First-principles data

Crystal, Symmetry, Case, measured, Method, Result
KAlO2, Pbca, -0.8% biaxial strain in the (001) plane, unstrained KAlO2 (Pbca): refractive index 1.603 (at 589 nm), PBEsol, min. optical phonon freq. at Γ (imag. as negative) 23.02 cm⁻¹; average high-frequency dielectric constant 2.774; static refractive index n(0) averaged over directions 1.665
triclinic Bi2In2S5O, "P1, triclinic", "biaxial ε∥ = -1.5%, (010) plane", -, PBEsol, min. optical phonon freq. at Γ (imag. as negative) 43.12 cm⁻¹; average high-frequency dielectric constant 10.58; static refractive index n(0) averaged over directions 3.253
BaPdZn2Sn, Imm2, at 2 GPa, -, PBEsol, min. optical phonon freq. at Γ (imag. as negative) -44.58 cm⁻¹
monoclinic InAl6Sb3As4, "C2/m, monoclinic", pressurized to 8 GPa, -, MACE-MPA-0 (machine-learned potential), min. optical phonon freq. at Γ (imag. as negative) 55.59 cm⁻¹
cubic MnAl (manganese aluminum), "Pm-3m, cubic", "biaxial ε∥ = +2%, (111) plane", -, SevenNet-l3i5 (machine-learned potential), min. optical phonon freq. at Γ (imag. as negative) 280.6 cm⁻¹
monoclinic Sb3AsS2Se4, "Cm, monoclinic", -, -, r²SCAN+D3(BJ), min. optical phonon freq. at Γ (imag. as negative) 45.43 cm⁻¹
trigonal Ga5AlAs4Bi2, "P3m1, trigonal", -, -, PET-OMAD-S (machine-learned potential), min. optical phonon freq. at Γ (imag. as negative) 19.23 cm⁻¹
cubic ScCu4Au, "F-43m, cubic", -, -, HSE06, min. optical phonon freq. at Γ (imag. as negative) 89.04 cm⁻¹
Zr2Ge, I4/mcm, -, -, BEEF-vdW, min. optical phonon freq. at Γ (imag. as negative) 127.2 cm⁻¹
orthorhombic Zn7S3Te4, "Imm2, orthorhombic", -, -, PBEsol, min. optical phonon freq. at Γ (imag. as negative) 36.60 cm⁻¹
AuCd-type NbPt, -, "[010], [001] shear strain component = +1.8%", -, PET-OMat-S (machine-learned potential), min. optical phonon freq. at Γ (imag. as negative) 84.44 cm⁻¹
AgGaTe2O8, C2/m, on the lattice of AgInTe2O8, -, r2SCAN, min. optical phonon freq. at Γ (imag. as negative) 41.54 cm⁻¹
monoclinic InCl2I, "C2/m, monoclinic", -, -, HSE06+D3, min. optical phonon freq. at Γ (imag. as negative) 15.99 cm⁻¹
monoclinic Ge4Si3C, "Pm, monoclinic", "biaxial ε∥ = -2.4%, (100) plane", -, r2SCAN, min. optical phonon freq. at Γ (imag. as negative) 58.79 cm⁻¹
orthorhombic tungsten trioxide, "Pbcn, orthorhombic", -, -, r2SCAN, min. optical phonon freq. at Γ (imag. as negative) -31.19 cm⁻¹
tetragonal BaSrPt, "I4mm, tetragonal", -, -, PET-MAD-S 1.6 (machine-learned potential), min. optical phonon freq. at Γ (imag. as negative) 45.83 cm⁻¹
tetragonal ZrIr2As2, "I4/mmm, tetragonal", -, -, r2SCAN, min. optical phonon freq. at Γ (imag. as negative) -32.92 cm⁻¹
GaBrI2, Cm, -, -, BEEF-vdW, min. optical phonon freq. at Γ (imag. as negative) 29.69 cm⁻¹
rhombohedral Ti2GaN, "R-3m, rhombohedral", "[1-100], [0001] shear strain component = +1.5%", -, HSE06, min. optical phonon freq. at Γ (imag. as negative) 128.1 cm⁻¹
trigonal Cd5ZnS5Se, "P3m1, trigonal", -, -, r2SCAN, min. optical phonon freq. at Γ (imag. as negative) 25.53 cm⁻¹; orientation-averaged phonon thermal conductivity at 300 K 9.380 W/m·K; lattice thermal conductivity κ⊥ (normal to c) at 300 K 10.44 W/m·K; lattice thermal conductivity (κxx + κyy + κzz)/3 at 300 K with one isotope per element 9.768 W/m·K
purple plague (AuAl2), Fm-3m, -1.2% biaxial strain in the (001) plane, -, PBEsol, min. optical phonon freq. at Γ (imag. as negative) 230.7 cm⁻¹
rhombohedral Zn2Cu3Ge, "R-3m, rhombohedral", -, -, PBEsol, min. optical phonon freq. at Γ (imag. as negative) -51.58 cm⁻¹
orthorhombic InAl3P3As, "Amm2, orthorhombic", pressurized to 0.5 GPa, -, r2SCAN, min. optical phonon freq. at Γ (imag. as negative) 61.90 cm⁻¹; orientation-averaged phonon thermal conductivity at 300 K 31.88 W/m·K; lattice thermal conductivity (κxx + κyy + κzz)/3 at 300 K with one isotope per element 31.93 W/m·K
tetragonal LaSc2Ga2, "I4/mmm, tetragonal", -, -, HSE06, min. optical phonon freq. at Γ (imag. as negative) 109.9 cm⁻¹